{"formula": "KBaH3", "sg": "Pm-3m", "xc": "vdW-DF-cx", "cell volume V (Z = 1) [Å³]": 102.2}
{"formula": "Ga3Pd2", "sg": "P-3m1", "xc": "r²SCAN-L", "cell volume V (5 atoms) [Å³]": 82.77}
{"formula": "monoclinic GeP", "sg": "C2/m", "xc": "r²SCAN+D3(BJ)", "cell volume V (Z = 12) [Å³]": 504.3}
{"formula": "Si3C", "sg": "C2/m", "xc": "DFT (PBEsol)", "cell volume V (16 atoms) [Å³]": 233.4}
{"formula": "B2 NiGa", "sg": "Pm-3m", "xc": "DFT (PBE)", "cell volume V (2 atoms) [Å³]": 24.85}
{"formula": "NiTe", "sg": "I4/m", "xc": "r2SCAN meta-GGA", "cell volume V [Å³]": 320.3, "number of atoms in the cell": 16, "volume per atom [Å³]": 20.02}
{"formula": "AgPd4Te", "sg": "P21/m", "xc": "r2SCAN meta-GGA", "cell volume V (Z = 2) [Å³]": 205.3}
{"formula": "B2NP", "sg": "Cm", "xc": "MACE-MPA-0 (machine-learned potential)", "cell volume V (Z = 6) [Å³]": 213.0}
{"formula": "BeS", "sg": "P-3m1", "xc": "r²SCAN+rVV10", "cell volume V [Å³]": 63.20, "number of atoms in the cell": 4}
{"formula": "LuPt2B", "sg": "P6222", "xc": "r2SCAN meta-GGA", "cell volume V [Å³]": 189.7, "number of formula units Z": 3, "volume per atom [Å³]": 15.81}
{"formula": "Al8Cu4La", "sg": "I4/mmm", "xc": "PET-MAD-S 1.6 (machine-learned potential)", "cell volume V [Å³]": 402.0, "number of formula units Z": 2, "volume per atom [Å³]": 15.46}
{"formula": "TaGeSe2", "sg": "P63/mmc", "xc": "DFT (PBEsol)", "cell volume V (Z = 2) [Å³]": 170.8}
{"formula": "Pt", "xc": "DFT (PBE)", "cell volume V (4 atoms) [Å³]": 62.75}
{"formula": "PbRbCl3", "sg": "R-3c", "xc": "HSE06 hybrid DFT", "cell volume V (hexagonal axes) [Å³]": 1047, "number of formula units Z": 6}
{"formula": "SnNa2Cl6", "sg": "R3", "xc": "r²SCAN+rVV10", "cell volume V (hexagonal axes, 27 atoms) [Å³]": 687.7, "volume per atom [Å³]": 25.47}
{"formula": "ScKBr4", "sg": "P-1", "xc": "r2SCAN meta-GGA", "cell volume V [Å³]": 399.1, "number of atoms in the cell": 12, "volume per atom [Å³]": 33.26}
{"formula": "Zn3Mn2Sb4", "sg": "Cmce", "xc": "r²SCAN+rVV10", "cell volume V [Å³]": 2975, "number of atoms in the cell": 144}
{"formula": "Sn2ZnMg3Si2N8", "sg": "C2", "xc": "DFT (PBE)", "cell volume V (32 atoms) [Å³]": 396.1}
{"formula": "Zn2AuGd", "sg": "Cmcm", "xc": "r2SCAN meta-GGA", "cell volume V [Å³]": 304.8, "number of atoms in the cell": 16}
{"formula": "NiK2IO6", "sg": "P1", "xc": "r²SCAN+U", "cell volume V [Å³]": 143.1, "number of formula units Z": 1, "volume per atom [Å³]": 14.31}
{"formula": "LiF", "xc": "r2SCAN meta-GGA", "cell volume V (8 atoms) [Å³]": 63.36, "volume per atom [Å³]": 7.920}
{"formula": "FeGe", "sg": "Pnma", "xc": "r2SCAN meta-GGA", "cell volume V [Å³]": 110.5, "number of atoms in the cell": 8}
{"formula": "Pb3CdSeTe3", "sg": "Amm2", "xc": "HSE06 hybrid DFT", "cell volume V [Å³]": 535.2, "number of formula units Z": 2, "volume per atom [Å³]": 33.45}
{"formula": "ZnNiV3Ti", "sg": "I4/mmm", "xc": "r2SCAN meta-GGA", "cell volume V (Z = 4) [Å³]": 319.6, "volume per atom [Å³]": 13.32}
{"formula": "CaCu5-type Co5La", "xc": "MACE-MPA-0 (machine-learned potential)", "cell volume V [Å³]": 87.53, "number of formula units Z": 1}
{"formula": "BaCaTi2O6", "sg": "R3m", "xc": "MACE-MPA-0 (machine-learned potential)", "cell volume V (hexagonal axes) [Å³]": 381.9, "number of formula units Z": 3}
{"formula": "ZrHfN2", "sg": "P4/mmm", "xc": "RPBE", "cell volume V [Å³]": 48.39, "number of formula units Z": 1}
{"formula": "TaFeGa5", "sg": "P4/mmm", "xc": "DFT (PBEsol)", "cell volume V [Å³]": 106.6, "number of formula units Z": 1, "volume per atom [Å³]": 15.23}
{"formula": "AuAcAsH", "sg": "P3m1", "xc": "r2SCAN meta-GGA", "cell volume V [Å³]": 80.52, "number of atoms in the cell": 4, "volume per atom [Å³]": 20.13}
{"formula": "Pt3GeSi", "sg": "Cmcm", "xc": "MACE-MPA-0 (machine-learned potential)", "cell volume V [Å³]": 314.8, "number of atoms in the cell": 20, "volume per atom [Å³]": 15.74}
{"formula": "HfZrTiGeO8", "sg": "I-4", "xc": "r2SCAN meta-GGA", "cell volume V (24 atoms) [Å³]": 253.0}
{"formula": "Pb4AuPd", "sg": "I422", "xc": "PET-MAD-S 1.6 (machine-learned potential)", "cell volume V [Å³]": 299.0, "number of formula units Z": 2}